Calculated properties

* ZrRu2Ge2 [I4/mmm]: MS-PBEl theoretical VBM–CBM gap 0.00 eV
* rhombohedral BaTa₄O₁₁ [R32, #155]: r²SCAN enthalpy of formation -3.20 eV per atom
* orthorhombic Tm₅PdGe₂ [Cmcm, #63]: r²SCAN rigidity modulus 45 GPa, elastic modulus 114 GPa
* cubic Cs₂NaCoC₆N₆ [Fm3̄m, #225], +1.2% (001) biaxial strain: HSE06+BSE excitation energy of the lowest-lying bright excitonic state 5.631 eV, n at 589 nm including e–h interaction 1.626
* ilmenite-type ZnGeO3 [R-3], holes: r2SCAN+SOC thermoelectric power (TEP) at 900 K with doping of 1e+18 per cubic centimetre 913 μV K⁻¹, thermoelectric power (TEP) at 900 K with doping of 1e+19 per cubic centimetre 714 μV K⁻¹, thermoelectric power (TEP) at 900 K with doping of 1e+20 per cubic centimetre 516 μV K⁻¹, thermoelectric power (TEP) at 900 K with doping of 1e+21 per cubic centimetre 318 μV K⁻¹
* P-Cu₂MoS₄: r2SCAN+rVV10 B/G ratio 1.56, longitudinal elastic wave velocity (vl) 3.79 km s⁻¹, transverse sound velocity 2.23 km s⁻¹, Debye sound velocity vD 2.47 km s⁻¹, θ_Debye 266 K, κL,min 0.60 W m-1 K-1
* K3Sc2AlSb3H3 [R3]: PET-MAD-S 1.6+D3(BJ) (machine-learned potential) lowest zone-center optical phonon frequency (negative if imaginary) 48.65 1/cm
* tetragonal LiAg₂PSe₄ [I4̄, #82]: r²SCAN principal EFG component Vzz at the Li site -0.047 ×10²¹ V/m², Li quadrupolar asymmetry parameter ηQ 0.00, magnitude of e²qQ/h at the Li site 0.046 MHz, position of the highest-frequency peak in the lithium NQR spectrum 0.023 MHz, principal EFG component Vzz at the P site -0.11 ×10²¹ V/m², P quadrupolar asymmetry parameter ηQ 0.00
* 3R-WSe₂, W interstitial: r2SCAN+rVV10 with HSE06 band edges (remark: further charges may be stable) charge-state transition level (+1/+2) referenced to the VBM 0.39 eV, charge-state transition level (+1/+2) under the CBM 1.16 eV, charge-state transition level (0/+1) referenced to the VBM 0.88 eV, charge-state transition level (0/+1) under the CBM 0.66 eV
* monoclinic Br [C2/m, #12]: r2SCAN+D3(BJ) theoretical VBM–CBM gap 0.60 eV
* hexagonal YGaAlN₃ [P6₃mc, #186]: GGA-PBEsol elastic constant C13 102.1 GPa, elastic constant C33 282.5 GPa, elastic constant C44 12.70 GPa, isotropic Poisson ratio (VRH) 0.385
* monoclinic C₁₀H₄Cl₄N₂O₂ [C2/c, #15]: r2SCAN+SOC SOC-induced valence-band spin splitting 0.00 meV, valence-band spin-splitting coefficient α 0.00 eV Å, spin-orbit-induced spin splitting in the conduction band 0.00 meV, CB spin-splitting coefficient α 0.00 eV Å
* rhombohedral Cs₂CaNiCl₆ [R3̄m, #166]: r2SCAN+U+rVV10 principal EFG component Vzz at the Ca site -0.59 ×10²¹ V/m², Ca quadrupolar asymmetry parameter ηQ 0.01, magnitude of e²qQ/h at the Ca site 0.585 MHz, position of the highest-frequency peak in the calcium NQR spectrum 0.125 MHz
* tetragonal Ag₄Y₃SbO₄S₄ [I4mm, #107]: vdW-DF-cx (remark: doubtful: it includes the strain energy of another functional's geometry) enthalpy of formation -1.87 eV per atom
* orthorhombic MgSn₂Bi₂ [Cmc2₁, #36]: r2SCAN+rVV10 rigidity modulus 11 GPa, elastic modulus 30 GPa
* monoclinic Au₂In₂SeS₃ [C2, #5]: r2SCAN+rVV10 shifted to the HSE06 gap principal refractive index at 589 nm (16° from a) 2.94, refractive index along the b axis at 589 nm 3.25, n(589 nm) at 41° from c 3.56